First-principles data

We ran SevenNet-0 (machine-learned potential) on GdIr2Si2 (I4/mmm) (remark: not the ground state) and found that its volume of the conventional unit cell is 168.3 Å³ and its number of formula units Z is 2.
We ran HSE06 on hafnium gallium carbide (Hf2GaC) (R3m) and found that its unit-cell volume (hexagonal axes) is 196.4 Å³, its number of formula units Z is 3 and its volume per atom is 16.37 Å³.
When Zr3C2Si (P63/mmc) is calculated with HSE06, the volume of the conventional unit cell is 180.1 Å³ and the number of atoms in the cell is 12.
When the Pt-Pd compound PtPd (P-6m2) is calculated with PET-MAD-S 1.6 (machine-learned potential), the unit cell volume (Z = 1) is 30.46 Å³.
When SbGa3P2As2 (R3m) is calculated with PET-OMAD-S (machine-learned potential), the cell volume V (hexagonal axes, Z = 3) is 562.3 Å³ and the volume per atom is 23.43 Å³.
When thallium indium telluride (TlInTe5) (C2) is calculated with PBE+D3(BJ), the unit cell volume (Z = 6) is 1443 Å³.
We ran AM05 on nickel vanadium antimonide (Ni2VSb) (Fm-3m) and found that its volume of the conventional unit cell is 213.0 Å³, its number of atoms in the cell is 16 and its volume per atom is 13.31 Å³.
When gold tin antimonide (AuSn2Sb2) (C222) is calculated with r2SCAN, the unit cell volume is 528.6 Å³ and the number of formula units Z is 4.
When CoNiAl2 (P4/mmm) is calculated with r2SCAN, the cell volume is 46.40 Å³ and the number of formula units Z is 1.
When MnFePd2PtNi3 (Pmmm) is calculated with PET-OMat-S (machine-learned potential), the cell volume (Z = 1) is 105.0 Å³ and the volume per atom is 13.13 Å³.
When the Ta-Rh-Cu compound TaRhCu2 (Pmmn) is calculated with PBEsol, the volume of the unit cell (8 atoms) is 107.8 Å³.
When ordered MgS0.5Se0.5 (R3m) is calculated with PBE, the unit cell volume (hexagonal axes) is 598.0 Å³, the number of atoms in the cell is 24 and the volume per atom is 24.92 Å³.
We ran r2SCAN on the Sc-Co-Cd-In compound Sc3Co6CdIn2 (C2/m) and found that its cell volume V is 349.2 Å³ and its number of formula units Z is 2.
We ran PBEsol on potassium gallium scandium oxide (K2GaScO4) (P2/m) and found that its unit cell volume (Z = 1) is 102.1 Å³ and its volume per atom is 12.77 Å³.
We ran r2SCAN on the Pr-Mg-Pt compound PrMgPt (P-62m) and found that its unit-cell volume (9 atoms) is 206.8 Å³.
When tantalum molybdenum sulfide (TaMoS4) (Cm) is calculated with r2SCAN+D3(BJ), the unit cell volume (12 atoms) is 222.1 Å³.
When CaBiO2Cl (Cmcm) is calculated with r2SCAN+rVV10, the cell volume V (Z = 4) is 363.8 Å³.
We ran r2SCAN on scandium tin phosphide (Sc2SnP) (P63/mmc) and found that its unit cell volume (8 atoms) is 173.7 Å³ and its volume per atom is 21.71 Å³.
When Sr4AlSbO8 (C2/m) is calculated with r2SCAN, the unit cell volume (28 atoms) is 381.5 Å³ and the volume per atom is 13.62 Å³.
When zirconium molybdenum silicide (ZrMoSi) (Fmmm) is calculated with PBE, the cell volume is 396.9 Å³ and the number of atoms in the cell is 24.
When CuS (P42/mmc) is calculated with MACE-MPA-0 (machine-learned potential), the cell volume (4 atoms) is 72.13 Å³.
We ran MS0 on cobalt oxide (Co2O) (Pnnm) (remark: doubtful: the cell isn't fully relaxed) and found that its conventional cell volume (Z = 2) is 63.71 Å³.
We ran PET-OMAD-S (machine-learned potential) on IrC (Pnma) (remark: doubtful: it relaxed to a cell whose proportions differ from the given one's by over 8%) and found that its unit cell volume (8 atoms) is 92.09 Å³.
When indium yttrium aluminum nitride (In2YAlN4) (P3m1) is calculated with PET-OMat-S (machine-learned potential), the unit cell volume is 122.3 Å³ and the number of formula units Z is 1.
We ran r2SCAN on barium niobium sulfide (BaNbS3) (P63/mmc) and found that its unit cell volume is 237.2 Å³, its number of atoms in the cell is 10 and its volume per atom is 23.72 Å³.
We ran PBEsol on Pb4Sn3Ge (P-43m) and found that its unit-cell volume is 288.7 Å³, its number of atoms in the cell is 8 and its volume per atom is 36.08 Å³.
We ran r2SCAN on Hf2PbGeO8 (Cmm2) and found that its unit cell volume is 289.5 Å³ and its number of formula units Z is 2.
We ran r2SCAN on lithium aluminum hydride (I-4) and found that its unit-cell volume is 184.4 Å³, its number of atoms in the cell is 12 and its volume per atom is 15.37 Å³.
When Au4NCl (I-4m2) is calculated with PBEsol, the unit-cell volume is 214.1 Å³ and the number of atoms in the cell is 12.
We ran HSE06 on Sc2Ge3O9 (R-3c) and found that its conventional cell volume (hexagonal axes) is 981.1 Å³, its number of formula units Z is 6 and its volume per atom is 11.68 Å³.
When calcium chromium bromide (CaCrBr6) (R-3) is calculated with r2SCAN+rVV10, the unit cell volume (hexagonal axes, 24 atoms) is 669.5 Å³.
When copper hafnium nitride (CuHf3N4) (Pm-3m) is calculated with r2SCAN, the volume of the unit cell is 88.92 Å³, the number of atoms in the cell is 8 and the volume per atom is 11.11 Å³.